Calculated properties

crystal  space group  case  functional  result  measured
LaCo2Ga2B  P4/mmm  +1.12% shear strain between [100] and [001]  PBEsol+DMFT  electronic heat capacity coefficient 31.974 mJ/(mol K²)  -
tetragonal Zn<sub>2</sub>Pt<sub>3</sub>Nb  #123  -  PBEsol+DMFT  electronic heat capacity coefficient 5.214 mJ/(mol K²)  -
orthorhombic GaCuS<sub>2</sub>  #31  -  DFT (r2SCAN)  energy above the hull (EAH) 82 meV atom⁻¹; cohesive energy (E<sub>coh</sub>) 3.79 eV/atom; density of states at the Fermi energy 0.005 per eV per atom; bare Sommerfeld coefficient 0.052 mJ/(mol K²); density 4.36 g cm⁻³  GaCuS2 (chalcopyrite, I-42d): density = 4.35 g/cm³
orthorhombic Ag  #63  -  a learned potential, harmonic, on a structure that the potential relaxed and DFT didn't  MLIP ratio of the top to the bottom of the first phonon gap (1 if gapless) 1; ZPE (MLIP) 21.1 meV atom⁻¹; vibrational entropy at 298 K from a machine-learning potential 42.1 J/(mol K)  Ag (native silver, Fm-3m): standard entropy = 42.55 J/(mol K) (298 K)
BiFeSe  P21/c  -  DFT (r2SCAN)  energy above the hull (EAH) 214 meV atom⁻¹; cohesive energy (E<sub>coh</sub>) 3.22 eV/atom; density of states at the Fermi energy 0.43 per eV per atom; bare Sommerfeld coefficient 3.06 mJ/(mol K²); density 8.65 g cm⁻³; formation energy per atom including spin-orbit coupling -0.051 eV/atom  -
tetragonal ordered Hg<sub>0.5</sub>Zn<sub>0.5</sub>Te  #115  -  r2SCAN+rVV10  isochoric heat capacity C<sub>V</sub> at T = 50 K 25.8 J/(mol K); isochoric heat capacity C<sub>V</sub> at T = 100 K 40.0 J/(mol K); isochoric heat capacity C<sub>V</sub> at T = 200 K 47.0 J/(mol K); isochoric heat capacity C<sub>V</sub> at T = 298 K 48.6 J/(mol K); isochoric heat capacity C<sub>V</sub> at T = 600 K 49.6 J/(mol K); isochoric heat capacity C<sub>V</sub> at T = 1000 K 49.8 J/(mol K)  -
La2MgAl  Imm2  -  DFT (r2SCAN)  energy above the hull (EAH) 66 meV atom⁻¹; cohesive energy (E<sub>coh</sub>) 3.52 eV/atom; density of states at the Fermi energy 0.92 per eV per atom; bare Sommerfeld coefficient 8.68 mJ/(mol K²); density 4.76 g cm⁻³  -
orthorhombic Pd<sub>13</sub>Cr<sub>3</sub>  #38  -  DFT (r2SCAN)  energy above the hull (EAH) 11 meV atom⁻¹; cohesive energy (E<sub>coh</sub>) 4.10 eV/atom; density of states at the Fermi energy 1.27 per eV per atom; bare Sommerfeld coefficient 47.8 mJ/(mol K²); density 10.82 g cm⁻³  -